{"compound": "BrI₂Se", "space_group": "Imm2, no. 44", "system": "wavelength: 633, thickness: 10", "method": "r2SCAN meta-GGA", "reflectance contrast between polarisations at 633 nm [points]": 42}
{"compound": "In3TaF6", "space_group": "P-1", "system": "wavelength: 633, thickness: 10", "method": "r2SCAN meta-GGA", "reflectance contrast between polarisations at 633 nm [points]": 38}
{"compound": "CaHf3S6", "space_group": "C2/m", "system": "wavelength: 633, thickness: 10", "method": "GGA-PBEsol", "reflectance contrast between polarisations at 633 nm [points]": 9, "average 400–700 nm optical absorption per particle volume for a small spherical nanoparticle in water [μm² per μm³]": 10.1, "average 700–1350 nm optical absorption per particle volume for a small spherical nanoparticle in water [μm² per μm³]": 16.7, "mean imaginary relative permittivity ε″ due to interband transitions in the 800–2500 nm range": 0.1}